Calculated properties

* InGa3Sn2 (Cmcm): r2SCAN heat of formation 0.10 eV/atom
* La2Ir3CuSb4 (P-4m2): r2SCAN heat of formation -0.73 eV/atom
* FrAgCu2Cl4 (I222): r2SCAN+rVV10 heat of formation -1.01 eV/atom
* BaY2O4 (Pnma): SCAN heat of formation -3.62 eV/atom
* Tl6Cd2Br3Cl7 (Cm): r2SCAN+rVV10 heat of formation -1.17 eV/atom
* Zr3Ru (I-42m): r2SCAN heat of formation -0.30 eV/atom
* thortveitite-type Mn2P2O7: r2SCAN+U heat of formation -2.46 eV/atom
* Na4Al3Ge3O12I (P-43n): r2SCAN heat of formation -2.37 eV/atom
* RbNaCu4Cl4I2 (Pm): PBEsol heat of formation -0.88 eV/atom
* Mn2PdAu (Pmmm): r2SCAN heat of formation -0.41 eV/atom
* PbMgSn2Te4 (Cmmm): r2SCAN heat of formation -0.49 eV/atom
* Cd4STe3 (R3m): LDA heat of formation -0.41 eV/atom
* In2STe2 (I41md): HSE06 heat of formation -0.46 eV/atom
* V2Se3 (P1): r2SCAN heat of formation -0.93 eV/atom
* Fe2NiPt3 (P4/mmm): r2SCAN heat of formation -0.27 eV/atom
* Ge6SnSe8 (R-3): optB88-vdW (remark: doubtful: it includes the strain energy of another functional's geometry) heat of formation -0.22 eV/atom
* NbCuNi6 (Cmmm): SevenNet-l3i5 (machine-learned potential) heat of formation -0.15 eV/atom
* Mg3Pd4Al2 (P-3m1): PBEsol heat of formation -0.72 eV/atom
* V2Te3 (P21/m): r2SCAN heat of formation -0.55 eV/atom
* ScPdNS (P4/mmm): mBEEF heat of formation -0.84 eV/atom
* Rb3InNp3S8 (R-3m): r2SCAN+rVV10 heat of formation -1.67 eV/atom
* Y2Pt6B (Fm-3m): r2SCAN heat of formation -1.04 eV/atom
* Ca2Al2Sn2O9 (Pbcn): r2SCAN heat of formation -2.79 eV/atom
* BaMn2(PO4)2 (I41/acd): r2SCAN+U heat of formation -2.71 eV/atom
* BaNi3FeO8 (C2/m): r2SCAN+U heat of formation -1.38 eV/atom
* KNb2S4 (Imm2): r2SCAN heat of formation -1.43 eV/atom
* Ho(SO4)(OH) (P21/c): r2SCAN heat of formation -2.31 eV/atom
* SiSe (Fm-3m): HSE06 (remark: doubtful: it includes the strain energy of another functional's geometry) heat of formation 0.16 eV/atom
* WFeSn (F-43m): r2SCAN heat of formation 0.33 eV/atom
* Ag2CuSn (Fm-3m): LDA heat of formation 0.10 eV/atom
* Ca2SnBi (P4/mmm): r2SCAN+rVV10 heat of formation -0.77 eV/atom
* C20H34N4O8 (P-1): r2SCAN+rVV10 heat of formation -0.41 eV/atom